Formula & Space group & Functional & Result \\
\hline
AlInAg2La4 & R-3m, #166 & DFT (r2SCAN) & energy above hull 38 meV/atom; cohesive energy 3.81 eV/atom; states at Fermi level 0.84 per eV per atom; unenhanced Sommerfeld coefficient 15.84 mJ/(mol K²); density 6.53 g/cm³ \\
PtCu4Ni2 & P-1 & PBEsol+DMFT & electronic heat capacity coefficient γ 18.305 mJ/(mol K²) \\
GaVO4 & Pc & a learned potential, harmonic, at constant volume, without any electrons' part, on a structure that the potential relaxed and DFT didn't & harmonic heat capacity at 298 K by a learned potential 106.8 J/(mol K) \\
Ru5Zr2GeB2 & P4/mbm, #127 & DFT (r2SCAN) & energy above hull 0.0 meV/atom; cohesive energy 6.61 eV/atom; states at Fermi level 0.34 per eV per atom; unenhanced Sommerfeld coefficient 8.1 mJ/(mol K²); density 9.77 g/cm³ \\